Computed values

r2SCAN run on CrSrTeO₆ (#149) finished: max. phonon frequency = 741 cm^-1, first moment of the normalized phonon density of states = 385 cm^-1, ΘD from the first moment of the phonon DOS = 738 K, largest gap in the phonon spectrum = 28 cm^-1, zero-point energy = 71.6 meV/atom, specific heat at constant volume at 298 K = 0.453 J/g·K
r2SCAN run on lithium metaarsenate (LiAsO₃) (#15) finished: max. phonon frequency = 1006 cm^-1, maximum ωLO(Γ) = 995 cm^-1, first moment of the normalized phonon density of states = 414 cm^-1, ΘD from the first moment of the phonon DOS = 795 K, largest gap in the phonon spectrum = 139 cm^-1, zero-point energy = 77.0 meV/atom